DFT results

compound, space group, theory, result
SrIrSn₅ intermetallic, P4/mmm, DFT-r2SCAN, interband contribution to ε_2 at 3 eV 17; interband contribution to ε_2 at 5 eV 6.6
Ag₆(BO₄)(SO₄), I4₁/amd, DFT-r2SCAN, interband contribution to ε_2 at 3 eV 2.9; interband contribution to ε_2 at 5 eV 2.4
Ti₈Sn₄ON₃, P3̄m1, DFT-r2SCAN, interband contribution to ε_2 at 0.5 eV 57; interband contribution to ε_2 at 0.75 eV 41; interband contribution to ε_2 at 1 eV 31; interband contribution to ε_2 at 1.25 eV 28; interband contribution to ε_2 at 1.5 eV 21; interband contribution to ε_2 at 2 eV 18
Y2Rh5ZnGa2, P4/mbm, DFT-r2SCAN, interband contribution to ε_2 at 3 eV 11; interband contribution to ε_2 at 5 eV 8.9
Ca₂Ni₃PdAs₄ (calcium nickel palladium arsenide), P4̄m2, DFT-r2SCAN, interband contribution to ε_2 at 3 eV 8.1; interband contribution to ε_2 at 5 eV 7.3
Ta2VC2, R-3m, DFT-r2SCAN, interband contribution to ε_2 at 3 eV 20; interband contribution to ε_2 at 5 eV 11
YRh₂PdGa₄ intermetallic, R3̄m, DFT-r2SCAN, interband contribution to ε_2 at 0.5 eV 58; interband contribution to ε_2 at 0.75 eV 55; interband contribution to ε_2 at 1 eV 43; interband contribution to ε_2 at 1.25 eV 29; interband contribution to ε_2 at 1.5 eV 18; interband contribution to ε_2 at 2 eV 14
SrMgPdAg intermetallic, R3m, DFT-r2SCAN, interband contribution to ε_2 at 0.5 eV 55; interband contribution to ε_2 at 0.75 eV 64; interband contribution to ε_2 at 1 eV 28; interband contribution to ε_2 at 1.25 eV 13; interband contribution to ε_2 at 1.5 eV 7.6; interband contribution to ε_2 at 2 eV 4.9
TaFe₄Pd intermetallic, F4̄3m, DFT-r2SCAN, interband contribution to ε_2 at 3 eV 14; interband contribution to ε_2 at 5 eV 10
Sc₅Ru₄Rh intermetallic, P4/mmm, DFT-r2SCAN, interband contribution to ε_2 at 3 eV 12; interband contribution to ε_2 at 5 eV 12
SrPt₂InSb (strontium platinum indium antimonide), P2₁/m, DFT-r2SCAN, interband contribution to ε_2 at 3 eV 7.3; interband contribution to ε_2 at 5 eV 6.1
LiRhH3, Pm-3m, DFT-r2SCAN, interband contribution to ε_2 at 3 eV 4.1; interband contribution to ε_2 at 5 eV 2.4